Computed values

Calculations on Au4Cu in I4/mmm with DFT (r2SCAN) yield a unit cell volume of 163.7 Å³ and a number of formula units Z of 2.

With MACE-MPA-0 (machine-learned potential), we obtain for Mn3SnC in Pm-3m a unit cell volume (Z = 1) of 62.07 Å³ and a volume per atom of 12.41 Å³.

With r2SCAN+rVV10, we obtain for CsCu3S2 in P-3m1 a unit cell volume (Z = 1) of 157.3 Å³.

With DFT (r2SCAN), we obtain for UCu2Ge2 in I4/mmm a unit cell volume of 171.1 Å³ and a number of formula units Z of 2.

Calculations on Mg2Be2TeSe3 in R3m with PET-OMat-S (machine-learned potential) yield a unit cell volume (hexagonal axes, 24 atoms) of 564.4 Å³.

Calculations on B-vanadium pentoxide with r2SCAN+rVV10 yield a unit cell volume of 281.7 Å³, a number of formula units Z of 4 and a volume per atom of 10.06 Å³.

With vdW-DF2, we obtain for Ag5NiSn2 in Pmm2 a unit cell volume of 169.1 Å³ and a number of atoms in the cell of 8.

With DFT (r2SCAN), we obtain for CsHf3Bi4Te in P6/mmm a unit cell volume (9 atoms) of 305.0 Å³.

With hybrid DFT (HSE06), we obtain for CuGaW2O8 in C2/c a unit cell volume of 523.7 Å³ and a number of atoms in the cell of 48.

Calculations on Sn3PS4Cl3 in R3 with HSE06+D3 yield a unit cell volume (hexagonal axes) of 939.5 Å³, a number of formula units Z of 3 and a volume per atom of 28.47 Å³.

Calculations on CoNi3GeSi3 in R3 with hybrid DFT (HSE06) yield a unit cell volume (hexagonal axes, 24 atoms) of 269.0 Å³.

Calculations on Al2Ga2MgZnO8 in Imm2 with DFT-PBEsol yield a unit cell volume of 278.4 Å³ and a number of formula units Z of 2.

With MACE-MPA-0 (machine-learned potential), we obtain for TaNb3Ir5 in Imm2 a unit cell volume of 287.5 Å³ and a number of atoms in the cell of 18.

With hybrid DFT (HSE06), we obtain for indium oxide (In2O3) in Cmc21 a unit cell volume of 391.6 Å³, a number of atoms in the cell of 20 and a volume per atom of 19.58 Å³.

With DFT (r2SCAN), we obtain for Ag3RhCl6 in P21/c a unit cell volume of 425.8 Å³, a number of atoms in the cell of 20 and a volume per atom of 21.29 Å³.

With DFT (r2SCAN), we obtain for Sr2Cu4Sb3As in P-4m2 a unit cell volume (10 atoms) of 214.7 Å³ and a volume per atom of 21.47 Å³.

With SCAN, we obtain for Ag2MoI4O14 in C2/c a unit cell volume (Z = 4) of 1220 Å³ and a volume per atom of 14.52 Å³.

With rev-vdW-DF2, we obtain for gamma-GeSe in P63mc a unit cell volume of 192.3 Å³ and a number of formula units Z of 4.

With PET-OMat-S (machine-learned potential), we obtain for MgZrRhZn in F-43m a unit cell volume (Z = 4) of 274.6 Å³.

Calculations on stannite Cu2ZnGeS4 in I-42m with SevenNet-0 (machine-learned potential) yield a unit cell volume (16 atoms) of 305.0 Å³.

With DFT (LDA), we obtain for w-aluminum nitride a unit cell volume of 40.84 Å³ and a number of atoms in the cell of 4.

Calculations on RbKNa2Bi2Si2O7(CO3)2 in P1 with r2SCAN+rVV10 yield a unit cell volume (23 atoms) of 305.7 Å³.

Calculations on HfCu2In in Fm-3m with AM05 yield a unit cell volume (16 atoms) of 251.1 Å³ and a volume per atom of 15.69 Å³.

Calculations on Hg2SSe in R3m with Stillinger-Weber (force field) yield a unit cell volume (hexagonal axes) of 318.8 Å³ and a number of atoms in the cell of 12.